First-principles data

| Formula | Space group | System | Functional | Result |
|---|---|---|---|---|
| NbInBiO<sub>6</sub> | P4<sub>2</sub>nm, no. 102 | - | r2SCAN meta-GGA | wavelength (dip in reflectance) 460 nm; reflectance (dip in reflectance) 14 % |
| CoNpI6 | C2/m | - | r2SCAN+U+rVV10 | density 5.57 g/cm³; formation energy with spin-orbit coupling -0.778 eV/atom |
| PdLaF<sub>7</sub> | P2<sub>1</sub>/c, no. 14 | - | r2SCAN meta-GGA | r2SCAN gap without the coupling 2.55 eV |
| Ag<sub>2</sub>RhY<sub>3</sub> | Cmmm, no. 65 | - | r2SCAN meta-GGA | interband ε2 (3 eV) 7.3; interband ε2 (5 eV) 8.9 |
| GaGeS | R-3m, no. 166 | - | r2SCAN+rVV10 | field gradient Vzz (Ga) -7.01 ×10²¹ V/m²; field gradient's asymmetry (Ga) 0.00; quadrupole coupling size (Ga) 29.0 MHz; highest NQR line (Ga) 14.5 MHz; field gradient Vzz (Ge) 1.66 ×10²¹ V/m²; field gradient's asymmetry (Ge) 0.00 |
| Sc<sub>2</sub>CdS<sub>4</sub> | P-42m, no. 111 | - | N12 | static dielectric constant 10 |
| ZrLi<sub>2</sub>TeO<sub>6</sub> | R3, no. 146 | temp. 600 K | r2SCAN meta-GGA | cubic forces at classical thermal displacements percent of harmonic 20; four phonon percent of heat carrying phonons scattering 15; tunnelling percent of conductivity 20 |
| PtLa<sub>2</sub>P<sub>2</sub> | P6<sub>3</sub>/mmc, no. 194 | - | r2SCAN meta-GGA | resistivity times mean free path along worst axis 83.4 ×10⁻¹⁶ Ω m² |